compound & space group & functional & result \\
\hline
orthorhombic LiGe$_{2}$N$_{3}$ & Cmc2$_{1}$ & r²SCAN & mean atomic volume 11.1 Å³ per atom \\
hexagonal LaCuGa & P$\bar{6}$m2 & r²SCAN & magnetic moment 0.00 μ_B/atom \\